| Crystal | Symmetry | Theory | Screening parameter [Å⁻¹] |
|---|---|---|---|
| GaAlSb2 | R3m | a fit to the RPA's screening (on r²SCAN's bands) | 1.14 |